First-principles data

crystal  symmetry  case  method  remark  result  experimental value
ZrS3  P21/m  nitrogen replacing sulfur, site 2e at 0.63 0.25 0.83  r2SCAN+rVV10 with HSE06 band edges  -  emission width at 300 K (hole capture at charge -1) 0.40 eV  -
β-AlGaO3/β-(Al0.125Ga0.875)2O3 heterojunction, strained to β-AlGaO3 (001)  -  -  a dielectric-dependent hybrid+SOC  this method failed a lab check: barrier for holes  hole barrier from the first layer into the second -0.110 eV  -
HfTiAuN  Cmcm  -  r2SCAN  -  permittivity at 633 nm (ε1) 0.77; permittivity at 633 nm (ε2) 20  -
CrI2Cl  C2/m  -  r2SCAN+SOC  -  orbital moments (spins along [−0.45 0 1], Cr) 0.032 μB; orbital moments (spins along [1 0 0.65], Cr) 0.031 μB  -
RuOF  P42/m  -  r2SCAN and HSE06  -  electronic permittivity 6.37; ionic permittivity 3.24; refractive index 2.52; birefringence 0.583; reflectance below the gap 0.187; electronic polarisability 5.30 Å³ per formula unit  -
V6PtIn  Pm-3  -  r2SCAN  -  reflectance (450 nm) 60 %; reflectance (550 nm) 63 %; reflectance (633 nm) 61 %; reflectance (650 nm) 62 %  -
Rb2LiScCl6  Fm-3m  -  the Bethe-Salpeter equation (on r2SCAN's bands)  -  binding energy of the lowest singlet exciton by the Bethe-Salpeter equation 1.720 eV; height of the lowest singlet exciton above the lowest triplet 122.6 meV; best-polarised oscillator strength of the first bright exciton 1.9 per nm³; total oscillator strength of the first bright exciton 1.86 per nm³; separation of the lowest singlet from the first that isn't dark 440 meV; height of the first bright exciton above the lowest singlet 440 meV  -
Sr2MgMoO6  I4/m  holes  HSE06+SOC  -  Seebeck coefficient at 300 K (doping 1e+18 per cm³) 735 μV/K; Seebeck coefficient at 300 K (doping 1e+19 per cm³) 537 μV/K; Seebeck coefficient at 300 K (doping 1e+20 per cm³) 339 μV/K; Seebeck coefficient at 300 K (doping 1e+21 per cm³) 146 μV/K  -
Ti3Ir4Zn  Pmma  -  r2SCAN  -  colour CIELAB (L*) 78; colour CIELAB (a*) 0.00; colour CIELAB (b*) -1; colour CIELAB (C*) 1  -
a-Hf2Nb2O9 gate dielectric on 4H-SiC  -  -  r2SCAN with hybrid band edges  a learned potential made the glass  hole barrier 2.248 eV  -
C18H13N3  P-1  -  r2SCAN+rVV10  -  nearest neighbours (C–H) 1.08 Å; nearest neighbours (C–N) 1.28 Å; nearest neighbours (C–C) 1.38 Å  -
CaTa3ON5  P32  -  HSE06  -  energy of formation -1.45 eV per atom  -
MgTiFe4  F-43m  niobium replacing titanium, 1 in 4  PBEsol+DMFT  -  largest lasting moment of a d shell in the paramagnet 1.184 μB; largest instantaneous moment of a d shell 2.099 μB  -
Y2IrAu3Ga4  P-4m2  193Ir Mössbauer spectrum  r2SCAN  -  isomer shift against Ir metal (Ir) -0.56 mm/s  -
Sr4O(SeO3)Se2  Pm  O vacancy, site 1a at 0.88 0 0.59  r2SCAN with HSE06 band edges  further charges may be stable  unpaired electrons (charge +1) 1; unpaired electrons (charge 0) 0.00; unpaired electrons (charge -2) 0.00; unpaired electrons (charge -4) 0.00  -
Y2NiGe  P21/m  (010) face, 6.1 Å film  r2SCAN  -  mean distance to the nearest neighbour 2.660 Å; distance between the film's outermost nuclei 4.214 Å; shortest distance between two atoms 2.442 Å  -
Sc5BiTe4  C2/m  phosphorus replacing tellurium (site 1 of 2), 1 in 12  PET-OMat-S (machine-learned potential)  -  substitution energy -1.58 eV  -
TaV2Pd8  C2/m  -  r2SCAN  -  net moment 0.00 μB per atom  -
Sc2InSbO6  R3  -  PBEsol  -  energy of formation -2.49 eV per atom  -
cubic CeO2  -  -4.5% biaxial strain in the (110) plane  LDA+U  -  static permittivity 19.3  unstrained CeO2 (Fm-3m): static permittivity 26 (bulk)
Y7Ir2Te2  Imm2  +1.5% biaxial strain in the (010) plane, other dimensions held  r2SCAN  -  density of states within about 0.4 eV of the Fermi level 0.753 states/eV per atom; energy relative to the unstrained cell 5.684 meV/atom; mean in-plane stress, positive in tension 2.226 GPa  -
MoGa5  I4/mcm  -  r2SCAN  -  density 6.90 g/cm³; energy above competing phases 195 meV/atom; cohesive energy 3.26 eV/atom; states at Fermi level 0.42 per eV per atom  -
HfGa3  Pm-3m  -  r2SCAN  -  mean Bader basin volume (Hf) 14.8 Å³; mean Bader basin volume (Ga) 17.4 Å³  -
Rb2PtS2  Immm  -  r2SCAN+rVV10  -  rms displacement at 298 K (S, a) 0.088 Å; rms displacement at 298 K (S, b) 0.094 Å; rms displacement at 298 K (S, c) 0.131 Å  -
Rb2SrZn3F12  R-3m  -  r2SCAN  -  spin polarisation of current -100 %  -
alpha-Al2O3  R-3c  carbon replacing oxygen adjacent to interstitial copper  PBE0  the host may rearrange around C_O–Cu_i(-3); a level of C_O–Cu_i may be missing  transition level above valence band (-1/-3) 8.33 eV  -
cubic ZrN  -  +1.6% biaxial strain in the (110) plane, other dimensions held  AM05  -  density of states within about 0.2 eV of the Fermi level 0.345 states/eV per atom; mean Fermi velocity 9.827 10⁵ m/s  -
Li3Pd4Al  Im-3m  (100) face  PBEsol  -  surface energy 1.61 J/m²  -
BaVF6  C2/m  -  r2SCAN+U shifted to the HSE06 gap  -  refractive index at 589 nm (at 31° from a) 1.61; refractive index at 589 nm (along b) 1.62; refractive index at 589 nm (at 44° from c) 1.64  -
La2Co2Sn  Cmmm  -  r2SCAN  -  electrons per atom (filled shells, La 5d) 2.3; band centre from the Fermi level (filled shells, La 5d) -2.01 eV; electrons per atom (filled shells, La 4f) 0.2; band centre from the Fermi level (filled shells, La 4f) -1.31 eV; electrons per atom (filled shells, Co 3d) 7.8; band centre from the Fermi level (filled shells, Co 3d) -2.15 eV  -
CdHOBr  P63mc  -  HSE06  -  calculated band gap 2.84 eV  -
YScSb  P4/nmm  -  HSE06  -  density of states within about 0.2 eV of the Fermi level 0.474 states/eV per atom  -